Al–B–Si–O–N glass (21.1 at.% Al, 16.8 at.% B, 5.2 at.% Si, 37.1 at.% O and 20 at.% N) by r2SCAN+rVV10 (remark: a learned potential made the glass) => v_L 8.32 km s⁻¹, shear wave velocity 4.59 km s⁻¹
rock-salt TiN (Fm-3m) by optB88-vdW => v_L 10.0 km s⁻¹, shear wave velocity 5.95 km s⁻¹, T_D 922 K [expt.: longitudinal speed of sound = 9.4 km/s (Brillouin scattering), transverse speed of sound = 5.72 km/s (Brillouin scattering), Debye temperature = 650 K]
spinel CuRh2S4 (Fd-3m) by BLYP => v_L 5.13 km s⁻¹, shear wave velocity 2.57 km s⁻¹, T_D 326 K
TiRh3 (Pm-3m) by PBE+D3 => v_L 6.44 km s⁻¹, shear wave velocity 3.66 km s⁻¹, T_D 500 K [expt.: Debye temperature = 526 K (calorimetric)]